Computed values

[r2SCAN+D3(BJ)-ATM] GaIn₅As₂Sb₄ (C2), (100) surface plane, 20.1 Å slab: surface electron affinity χ = 4.39 eV
[HSE] GaInAg₂S₄ (I4̄), (101) surface plane, Ag termination above S and Ag, from the bulk band edges: surface electron affinity χ = 4.40 eV